Q: What does r2SCAN+rVV10 give for CH3O3PSn (P21/c)?
A: The occupation n_5s per Sn atom is 1.7, the tin 5s band centre (filled states only, valence band top at zero) is -3.15 eV, the occupation n_5p per Sn atom is 1.1, the tin 5p band centre (filled states only, valence band top at zero) is -2.81 eV, the occupation n_1s per H atom is 0.6 and the hydrogen 1s band centre (filled states only, valence band top at zero) is -4.70 eV.

Q: What does r²SCAN give for Ca10(AsO4)6S (P-3)?
A: The occupation n_4s per As atom is 0.5, the arsenic 4s band centre (filled states only, valence band top at zero) is -8.80 eV, the occupation n_4p per As atom is 1.2, the arsenic 4p band centre (filled states only, valence band top at zero) is -5.38 eV, the occupation n_2p per O atom is 5.1 and the oxygen 2p band centre (filled states only, valence band top at zero) is -3.07 eV.

Task: estimate the r²SCAN result for Ca3Be2TiSi2As6O20 (No. 165).
Answer: occupation n_3d per Ti atom 1.9, titanium 3d band centre (filled states only, valence band top at zero) -3.80 eV, occupation n_3p per Si atom 0.9, silicon 3p band centre (filled states only, valence band top at zero) -5.16 eV, occupation n_4s per As atom 1.3 and arsenic 4s band centre (filled states only, valence band top at zero) -7.01 eV

Q: What does r²SCAN give for Sc4Sb2O (I4/mmm)?
A: The occupation n_2p per O atom is 4.9 and the DOS-weighted average of E − EF over occupied O 2p states is -6.66 eV.

Task: estimate the r²SCAN result for TiCrRhZn (No. 216).
Answer: occupation n_3d per Zn atom 9.9 and DOS-weighted average of E − EF over occupied Zn 3d states -7.32 eV

Q: What does r²SCAN give for Rb2HfO2(OH)2 (No. 12)?
A: The occupation n_4p per Rb atom is 6.0, the rubidium 4p band centre (filled states only, valence band top at zero) is -9.72 eV, the occupation n_5d per Hf atom is 1.8, the hafnium 5d band centre (filled states only, valence band top at zero) is -2.51 eV, the occupation n_2p per O atom is 5.1 and the oxygen 2p band centre (filled states only, valence band top at zero) is -1.94 eV.

Task: estimate the r2SCAN+rVV10 result for CsHg2Br5 (No. 11).
Answer: occupation n_5p per Cs atom 6.0, cesium 5p band centre (filled states only, valence band top at zero) -6.59 eV, occupation n_5d per Hg atom 9.9, mercury 5d band centre (filled states only, valence band top at zero) -5.67 eV, occupation n_4p per Br atom 5.6 and bromine 4p band centre (filled states only, valence band top at zero) -1.36 eV

Task: estimate the r²SCAN result for Sc3CuGa2 (No. 164).
Answer: occupation n_4p per Ga atom 2.7 and DOS-weighted average of E − EF over occupied Ga 4p states -2.40 eV

Task: estimate the r²SCAN result for Yb4Ge3O9F6 (No. 63).
Answer: occupation n_5d per Yb atom 1.0, ytterbium 5d band centre (filled states only, valence band top at zero) -3.46 eV, occupation n_4f per Yb atom 13, ytterbium 4f band centre (filled states only, valence band top at zero) -1.28 eV, occupation n_4s per Ge atom 0.5 and germanium 4s band centre (filled states only, valence band top at zero) -7.07 eV

Task: estimate the r²SCAN result for La4CeN5 (No. 79).
Answer: occupation n_4f per Ce atom 0.9, DOS-weighted average of E − EF over occupied Ce 4f states -1.71 eV, occupation n_2p per N atom 3.9 and DOS-weighted average of E − EF over occupied N 2p states -2.44 eV

Task: estimate the r²SCAN result for TiSnO4 (No. 65).
Answer: occupation n_3d per Ti atom 1.9, titanium 3d band centre (filled states only, valence band top at zero) -3.41 eV, occupation n_5s per Sn atom 0.6, tin 5s band centre (filled states only, valence band top at zero) -6.77 eV, occupation n_5p per Sn atom 0.8 and tin 5p band centre (filled states only, valence band top at zero) -4.25 eV

Task: estimate the r²SCAN result for Sc5Sb2P (Pnma).
Answer: occupation n_3p per P atom 4.1 and DOS-weighted average of E − EF over occupied P 3p states -3.65 eV

Task: estimate the r²SCAN result for Zr2OsPtSb2 (I-42d).
Answer: occupation n_5s per Sb atom 1.5, antimony 5s band centre (filled states only, valence band top at zero) -10.04 eV, occupation n_5p per Sb atom 3.5 and antimony 5p band centre (filled states only, valence band top at zero) -3.52 eV

Task: estimate the r2SCAN+rVV10 result for Ba6Pt2Au (No. 162).
Answer: occupation n_5p per Ba atom 6.0, DOS-weighted average of E − EF over occupied Ba 5p states -14.30 eV, occupation n_5d per Pt atom 9.5, DOS-weighted average of E − EF over occupied Pt 5d states -3.09 eV, occupation n_5d per Au atom 9.8 and DOS-weighted average of E − EF over occupied Au 5d states -4.93 eV

Q: What does r²SCAN give for PdPt6Cu (No. 123)?
A: The occupation n_4d per Pd atom is 9.3, the DOS-weighted average of E − EF over occupied Pd 4d states is -2.76 eV, the occupation n_5d per Pt atom is 8.9, the DOS-weighted average of E − EF over occupied Pt 5d states is -3.37 eV, the occupation n_3d per Cu atom is 9.7 and the DOS-weighted average of E − EF over occupied Cu 3d states is -2.20 eV.

Task: estimate the r2SCAN+rVV10 result for PaTl3Po4 (No. 65).
Answer: occupation n_6p per Tl atom 1.1, thallium 6p band centre (filled states only, valence band top at zero) -3.60 eV, occupation n_6p per Po atom 4.1 and polonium 6p band centre (filled states only, valence band top at zero) -2.28 eV

Task: estimate the r2SCAN+rVV10 result for Tl2U2ZrSe6 (No. 12).
Answer: occupation n_6s per Tl atom 1.9, DOS-weighted average of E − EF over occupied Tl 6s states -5.69 eV, occupation n_6p per Tl atom 0.9, occupation n_6d per U atom 2.1, occupation n_5f per U atom 3.1 and DOS-weighted average of E − EF over occupied U 5f states -0.69 eV

Task: estimate the r²SCAN result for Ba3Ag3Ga8 (Immm).
Answer: occupation n_5p per Ba atom 5.9, DOS-weighted average of E − EF over occupied Ba 5p states -13.45 eV, occupation n_4d per Ag atom 9.8, DOS-weighted average of E − EF over occupied Ag 4d states -4.84 eV, occupation n_4s per Ga atom 1.3 and DOS-weighted average of E − EF over occupied Ga 4s states -6.06 eV

Task: estimate the r2SCAN+rVV10 result for C18H8F2S2 (No. 14).
Answer: occupation n_2p per C atom 2.7, carbon 2p band centre (filled states only, valence band top at zero) -5.25 eV, occupation n_1s per H atom 0.7, hydrogen 1s band centre (filled states only, valence band top at zero) -6.17 eV, occupation n_3p per S atom 3.8 and sulfur 3p band centre (filled states only, valence band top at zero) -3.89 eV

Q: What does r²SCAN give for K3La(AsO4)2 (P21)?
A: The occupation n_3p per K atom is 6.0, the potassium 3p band centre (filled states only, valence band top at zero) is -11.31 eV, the occupation n_5d per La atom is 1.1, the lanthanum 5d band centre (filled states only, valence band top at zero) is -2.64 eV, the occupation n_4f per La atom is 0.2 and the lanthanum 4f band centre (filled states only, valence band top at zero) is -1.57 eV.

Q: What does r²SCAN give for Ti2Ni9Al (No. 123)?
A: The occupation n_3d per Ti atom is 3.0, the DOS-weighted average of E − EF over occupied Ti 3d states is -2.76 eV, the occupation n_3d per Ni atom is 8.9, the DOS-weighted average of E − EF over occupied Ni 3d states is -2.06 eV, the occupation n_3p per Al atom is 2.5 and the DOS-weighted average of E − EF over occupied Al 3p states is -4.30 eV.

Q: What does r²SCAN give for Ni2IrTe4 (No. 12)?
A: The occupation n_3d per Ni atom is 8.9, the DOS-weighted average of E − EF over occupied Ni 3d states is -2.14 eV, the occupation n_5d per Ir atom is 8.1, the DOS-weighted average of E − EF over occupied Ir 5d states is -3.27 eV, the occupation n_5s per Te atom is 1.9 and the DOS-weighted average of E − EF over occupied Te 5s states is -12.24 eV.

Q: What does r²SCAN give for Ca3Pt4Si4 (No. 71)?
A: The occupation n_5d per Pt atom is 9.1, the DOS-weighted average of E − EF over occupied Pt 5d states is -4.06 eV, the occupation n_3p per Si atom is 3.2 and the DOS-weighted average of E − EF over occupied Si 3p states is -3.61 eV.

Task: estimate the r2SCAN+rVV10 result for AgAuI2Cl2 (C2/c).
Answer: occupation n_4d per Ag atom 9.9, silver 4d band centre (filled states only, valence band top at zero) -2.23 eV, occupation n_5d per Au atom 9.2, gold 5d band centre (filled states only, valence band top at zero) -4.22 eV, occupation n_5p per I atom 5.2 and iodine 5p band centre (filled states only, valence band top at zero) -1.98 eV